Simulation summary

Task: estimate the r²SCAN result for beta-LaS<sub>2</sub>.
Answer: frequency of the highest polar LO mode 447 1/cm

Task: estimate the r²SCAN+U and HSE06 result for gillespite II (BaFeSi<sub>4</sub>O<sub>10</sub>).
Answer: frequency of the highest polar LO mode 1262 1/cm